r2SCAN predicts that a (001) slab of ReRhIr2 (Cmcm) (slab: large) has an adsorption energy of H2O by r2SCAN of -0.86 eV, an adsorption energy of NH3 by r2SCAN of -1.47 eV and an adsorption energy of H2O less that of NH3 by r2SCAN of 0.61 eV.